According to r²SCAN, LaCeZn₂As₂O₂ (space group P4mm, no. 99) has a Ce 4f orbital occupancy per atom of 1.2, a normalized first moment of the occupied Ce 4f projected density of states about EF of -0.71 eV, a Zn 3d orbital occupancy per atom of 10, a normalized first moment of the occupied Zn 3d projected density of states about EF of -8.39 eV, an As 4s orbital occupancy per atom of 1.7 and a normalized first moment of the occupied As 4s projected density of states about EF of -11.74 eV.
At the r²SCAN+SOC level, CaBi₄S₇ (space group Cm, no. 8) (remark: The undoped crystal's own electrons and holes change the coefficient by 10 μV/K or more up to 10¹⁹ per cm³ at 900 K, and the second set's often at heavier doping and lower temperature too. Those values, of which some even have their sign reversed, hang on the gap, and on giving electrons and holes the same relaxation time. r2SCAN usually makes a gap too narrow. HSE06 gives these bands a gap of 1.00 eV) shows a ratio of electrical conductivity to relaxation time at 600 K without doping of 0.0034 ×10¹⁸ per Ω m s and a ratio of electrical conductivity to relaxation time at 900 K without doping of 0.071 ×10¹⁸ per Ω m s.
According to GGA-PBEsol, neutral zinc on the gallium site in RhZn₂Ga (space group P6₃/mmc, no. 194) (32-atom cell) has a density of states within about 0.4 eV of the Fermi energy of 0.442 states/eV per atom.
According to GGA-PBEsol, Al₂W₃ (space group R3̄m, no. 166) has a density of states within about 0.2 eV of the Fermi energy of 0.547 states/eV per atom.
According to HSE, electrons trapped by the film itself in WO₃ glass (mean over sites) (remark: this method missed its lab check; a learned potential made the glass) has a vertical transition level (-1 → 0) relative to the valence band maximum of 2.65 eV, a vertical charge transition level below the CBM, charge -1 to 0 of 1.11 eV, a vertical transition level (-2 → -1) relative to the valence band maximum of 3.40 eV and a vertical charge transition level below the CBM, charge -2 to -1 of 0.37 eV.
According to r²SCAN+rVV10, the (001) face of La₃CBi (space group Pnma, no. 62) (top layer La, then Bi) has a directionally averaged tensile surface stress of 0.3 N/m.
At the r²SCAN+rVV10 level, C₁₃H₁₅Fe₂O₆PS₂ (space group P1̄, no. 2) shows an E above hull of 259 meV/atom, an atomization energy per atom of 4.78 eV atom⁻¹ and a mass per unit volume of 1.88 g/cm³.
According to r²SCAN, Sc₃Ru₃GeSi₂ (space group P6̄2m, no. 189) has a wavelength of the reflectance dip of 550 nm and a reflectance at the dip of 46 %.
According to r²SCAN, Al₇P₂As₃Sb₂ (space group R3m, no. 160) (+3% biaxial strain in the (10-10) plane) has a length of lattice vector c of 72.14 angstrom, a mass per unit volume of 3.418 g/cm³, an avg. NN distance rNN of 2.488 angstrom, a shortest P nearest-neighbour distance of 2.421 angstrom, a longest P–X distance (X = first-shell neighbor) of 2.499 angstrom and a strain component in the direction normal to (101̄0) of -1.744 %.
According to r²SCAN, Ti₄IrAu (space group P4/mmm, no. 123) (remark: doubtful: the average over energy may be far from the value at the Fermi level itself, and can even change the other way) has a density of states within about 0.2 eV of the Fermi energy of 0.453 states/eV per atom.
According to r²SCAN, MgIr4 (space group I4/m) has an interband imaginary permittivity ε″ at 3 eV of 22 and an interband imaginary permittivity ε″ at 5 eV of 7.1.
According to r²SCAN, P on Ge's site next to a vacancy of Ge in zinc-blende SiGe (space group F-43m) (an ordered alloy) (remark: P_Ge–v_Ge(+1) can rearrange into a lower defect; P_Ge–v_Ge(0) can rearrange into a lower defect; P_Ge–v_Ge can rearrange into a lower defect) has a (1+/0) CTL above the VBM of 0.00 eV.
At the r²SCAN level, Ba₂InHfO₆ (space group Fm3̄m, no. 225) shows a highest nuclear quadrupole resonance frequency of oxygen of 0.510 MHz.
According to r²SCAN+rVV10, a RuAl(110) coating on ZnO(101̄0) (wurtzite type) has a vertical distance across the interface of 1.93 angstrom.
At the r²SCAN level, Pd₄CuSb (space group C2/m, no. 12) shows a Pd–Cu nearest-neighbor distance of 2.71 angstrom, a nearest-neighbour Pd–Pd distance of 2.75 angstrom and a Pd–Sb nearest-neighbor distance of 2.75 angstrom.
According to mBEEF, LaAl₂SnSi (space group Cmcm, no. 63) has a density of states within about 0.4 eV of the Fermi energy of 0.595 states/eV per atom.